Computed values

Mn₃IrB (Pm3̄m, No. 221) | r²SCAN | unit-cell volume: 62.40 Å³ | number of atoms in the cell: 5
BiGaO₃ (I4/mcm, No. 140) | PBE | unit cell volume (20 atoms): 239.4 Å³ | volume per atom: 11.97 Å³